First-principles data

| crystal | symmetry | method | remark | result |
|---|---|---|---|---|
| Pd₂KTe₃ | R-3m, No. 166 | r²SCAN+rVV10 | - | energy above hull 6 meV/atom; cohesive energy 3.48 eV/atom; density 6.02 g/cm³; formation energy with spin-orbit coupling -0.583 eV/atom |
| PuCs₂O₂Br₄ | P2₁/c, No. 14 | r²SCAN+rVV10 | - | energy above hull 65 meV/atom; cohesive energy 3.97 eV/atom; density 4.89 g/cm³; formation energy with spin-orbit coupling -2.123 eV/atom |
| Ac4MgCr3O12 | P-1 | r²SCAN+U | - | energy above hull 3 meV/atom; density 8.64 g/cm³; formation energy with spin-orbit coupling -3.203 eV/atom |
| PuMg₄N₅ | I4/m, No. 87 | r2SCAN | - | energy above hull 0.0 meV/atom; cohesive energy 4.43 eV/atom; density 6.31 g/cm³; formation energy with spin-orbit coupling -1.080 eV/atom |
| Zn₄Ag₃RbF₁₂ | Im-3, No. 204 | r2SCAN | - | energy above hull 4 meV/atom; cohesive energy 3.51 eV/atom; density 5.84 g/cm³ |
| ZnAcGeI | R-3m, No. 166 | r²SCAN+rVV10 | - | energy above hull 69 meV/atom; cohesive energy 3.71 eV/atom; density 6.58 g/cm³; formation energy with spin-orbit coupling -0.944 eV/atom |
| Ti₂Cs₂S₉ | R3, No. 146 | r²SCAN+rVV10 | - | energy above hull 4 meV/atom; cohesive energy 4.16 eV/atom; density 3.09 g/cm³ |
| NaZn(OH)₃·3H₂O | P-1, No. 2 | r²SCAN+rVV10 | - | energy above hull 8 meV/atom; cohesive energy 3.63 eV/atom; density 2.27 g/cm³ |
| Cr₂GeO₄F₂ | Pnma, No. 62 | r²SCAN+U | - | energy above hull 0.0 meV/atom; density 4.68 g/cm³ |
| Li3LaU2Se6 | C2/m | r2SCAN | - | energy above hull 29 meV/atom; cohesive energy 4.60 eV/atom; density 6.10 g/cm³; formation energy with spin-orbit coupling -1.688 eV/atom |
| CaMgGe2O6 | C2/c | r2SCAN | - | energy above hull 0.0 meV/atom; cohesive energy 5.32 eV/atom; density 4.28 g/cm³ |
| RaEuFe2O5 | I4/mmm | r²SCAN+U | Two compounds that might be among its lowest competing phases, RaEuFe4O7 (structure by analogy, space group C2, with 13 atoms in its primitive cell) and Ra3Eu4O9 (structure by analogy, space group R3, with 16 atoms in its primitive cell), went uncalculated, so the energy above the hull may be too low | energy above hull 0.0 meV/atom |
| HgLi₄Cl₆ | Cm, No. 8 | r²SCAN+rVV10 | - | energy above hull 40 meV/atom; cohesive energy 3.11 eV/atom; density 3.45 g/cm³; formation energy with spin-orbit coupling -1.733 eV/atom |
| ordered Ga₁.₇₅Al₀.₂₅O₃ | P-1, No. 2 | r2SCAN | - | energy above hull 2 meV/atom; cohesive energy 5.12 eV/atom; density 5.68 g/cm³ |
| SnTl₂As₂Se₆ | P-3, No. 147 | r²SCAN+rVV10 | - | energy above hull 0.0 meV/atom; cohesive energy 3.11 eV/atom; density 6.15 g/cm³; formation energy with spin-orbit coupling -0.309 eV/atom |
| C₂₄H₁₈Cl₂N₂PdS₂ | P-1, No. 2 | r²SCAN+rVV10 | - | energy above hull 216 meV/atom; cohesive energy 5.14 eV/atom; density 1.78 g/cm³ |